## monoclinic Ge₃Si₃N₈ in C2, cell parameters taken from Sn₃Si₃N₈
GLLB-SC results
electron effective mass: 0.25 mₑ

## La4NiIn in P21/m
r2SCAN meta-GGA results
remark: metallic, and in good metals electrons carry most of the heat
ratio of bulk modulus to shear modulus: 2.94
speed of sound (longitudinal): 2.65 km s⁻¹
transverse acoustic velocity: 1.28 km s⁻¹
average sound velocity: 1.44 km s⁻¹
θ_Debye: 137 K
minimum lattice thermal conductivity: 0.30 W/mK

## normal spinel magnesium orthotitanate
r2SCAN meta-GGA results
volume: 10.5 A^3/atom

## orthorhombic Sc₄SnSbO in Cmcm
r2SCAN meta-GGA results
average QTAIM charge of Sc: 1.45 e
average QTAIM charge of Sn: -2.23 e
average QTAIM charge of Sb: -2.08 e
average QTAIM charge of O: -1.51 e